Simulation summary

Compound	Space group	Functional	States at the Fermi level [per eV per atom]
RuMn₂V₃	P4/mmm	r2SCAN	0.63
CoAlOsO6	P-31c	r²SCAN+U	0.057
PtFeTi₂	P4/mmm	r2SCAN	0.56
NiIr2Sn4	R-3m	r2SCAN	0.41
Pt4Cu15Au	P4/mmm	r2SCAN	0.31
Ag₂PdMg₆	P-3m1	r2SCAN	0.30
Fe₈Ti₃Y	R3m	r2SCAN	0.57
Ti2MnCo	Fm-3m	r2SCAN	0.28
CuNi₆Fe	P-6m2	r2SCAN	0.63
Ir₄BaSi₄	I4/m	r2SCAN	0.37
Sr2Pd2Bi3	Cmcm	r²SCAN+rVV10	0.33
Au₂PdCa₄	R-3m	r2SCAN	0.62